Crystal	Case	Theory	Result
ilmenite-type cadmium metastannate	carriers: holes	PBEsol, with HSE06's band energies	hole mobility along the highest-mobility axis (full matrix elements) 3 cm² V⁻¹ s⁻¹; basal-plane hole mobility (tetragonal, trigonal or hexagonal crystal) 1 cm² V⁻¹ s⁻¹; μp ∥ c (uniaxial crystal) 3 cm² V⁻¹ s⁻¹; weighted hole mobility μ(m*_DOS/me)^(3/2) 130 cm² V⁻¹ s⁻¹; momentum scattering time of holes 3 fs; magnitude of the thermoelectric power α for hole doping of 10¹⁸ cm⁻³ within that model 800 μV K⁻¹
cubic Th3P4-type titanium(IV) nitride	carriers: holes	PBEsol, with HSE06's band energies	hole mobility along the highest-mobility axis (full matrix elements) 10 cm² V⁻¹ s⁻¹; weighted hole mobility μ(m*_DOS/me)^(3/2) 120 cm² V⁻¹ s⁻¹; momentum scattering time of holes 13 fs; magnitude of the thermoelectric power α for hole doping of 10¹⁸ cm⁻³ within that model 660 μV K⁻¹; acoustic-phonon share of the inverse hole mobility 1/μh (nearest 5%) 40 %; HSE06 valence-band density-of-states mass 5.38 m_0